{"formula": "cubic Sn3MnTe4", "sg": "Pm-3m", "xc": "PBE", "net magnetic moment [μB per formula unit]": 0.00}
{"formula": "tetragonal InZnMgLiO4", "sg": "I-4m2", "xc": "r2SCAN", "magnetic moment [μB/formula unit]": 0.00}
{"formula": "tetragonal FeYO4", "sg": "I4_1/amd", "xc": "r2SCAN+U", "total magnetic moment per formula unit [μB]": 3.0}
{"formula": "MgPt2In", "sg": "Fm-3m", "xc": "r2SCAN", "magnetic moment [μB per formula unit]": 0.00}
{"formula": "trigonal thorium disulphide", "sg": "P-3m1", "xc": "r2SCAN+rVV10", "net moment [μB/formula unit]": 0.00}
{"formula": "orthorhombic CsPH2", "sg": "Amm2", "xc": "r2SCAN+rVV10", "magnetic moment per formula unit [μB]": 0.00}
{"formula": "rhombohedral yttrium orthoscandate", "sg": "R-3", "xc": "r2SCAN", "total spin moment per formula unit [μB]": 0.00}
{"formula": "tetragonal NbSiO4", "sg": "I4_1/amd", "xc": "r2SCAN", "net magnetic moment [μB/formula unit]": 0.00}